Computed values

LDA (VWN) gives CoPd$_{5}$ (Cmmm) a magnetization M of 0.62 Bohr magnetons per atom.

r2SCAN predicts that Ag$_{2}$CuGaF$_{6}$ (P2$_{1}$/c) has an average partial charge on silver by Bader partitioning of 0.77 e, an average partial charge on copper by Bader partitioning of 0.94 e, an average partial charge on gallium by Bader partitioning of 2.16 e and an average partial charge on fluorine by Bader partitioning of -0.78 e.

r2SCAN gives Ti$_{4}$Au$_{5}$C$_{3}$ (Pmmn) a density of 12.02 g cm⁻³, a formation energy with respect to competing phases of 39 meV atom⁻¹, a cohesive energy per atom of 5.47 eV/atom and a D(E$_{F}$) of 0.28 per eV per atom.

r2SCAN+rVV10 predicts that Rb$_{6}$AuI$_{2}$Cl$_{3}$ (C2/m) has a number of 4p electrons per rubidium atom in filled states of 6.0, an occupied Rb 4p band center relative to the valence band maximum of -9.85 eV, a number of 5d electrons per gold atom in filled states of 10, an occupied Au 5d band center relative to the valence band maximum of -1.00 eV, a number of 5p electrons per iodine atom in filled states of 5.7 and an occupied I 5p band center relative to the valence band maximum of -0.95 eV.

r2SCAN+U predicts that AgNiF6 (R-3) has a minimum nickel–fluorine bond distance d$_{min}$ of 1.85 Å and a minimum silver–fluorine bond distance d$_{min}$ of 2.08 Å.

HSE06 predicts that the fluorine–germanium complex (FO–GeIn) in bixbyite indium(III) oxide has a magnetic moment (q = +2) of 0 μ_B.

r2SCAN predicts that Ca$_{3}$Tl$_{2}$Pb (Cmmm) has a Ca 3d PDOS at E$_{F}$ (states/eV/Ca atom) of 0.26, a Tl 6s PDOS at E$_{F}$ (states/eV/Tl atom) of 0.051, a Tl 6p PDOS at E$_{F}$ (states/eV/Tl atom) of 0.46, a Pb 6s PDOS at E$_{F}$ (states/eV/Pb atom) of 0.039 and a Pb 6p PDOS at E$_{F}$ (states/eV/Pb atom) of 0.60.

r2SCAN+rVV10 gives C14H14CdN4S2 (P21/c) a density-of-states mass of conduction electrons of 8.9 mₑ, an effective DOS N$_{c}$ (T = 300 K) of 6.7e+20 cm⁻³, an energy separation to the next conduction band of 0.00 eV, a hole effective mass of 2.2 mₑ, a hole DOS mass m$_{dh}$ of 3.1 mₑ and an effective density of states for holes at T = 300 K of 1.3e+20 cm⁻³.